- SrRh6As4 (space group P-6m2), compare: mixture: RPBE against the same mixture relaxed again energy in RPBE above the mixture of its competing phases 8 meV per atom